First-principles data

## Sr5MgSe6 (C2/m)
r²SCAN+D4 results
average ε_∞: 4.911
direction-averaged n(0): 2.216